According to DFT-r2SCAN, Ga$_2$Co$_8$V$_5$Mn (space group Amm2) has a cell volume of 379.0 Å³ and a number of atoms in the cell of 32. At the MACE-MPA-0 (machine-learned potential) level, Al5InGa2Sb2As6 (space group Pm) shows a unit cell volume of 409.2 Å³ and a number of atoms in the cell of 16.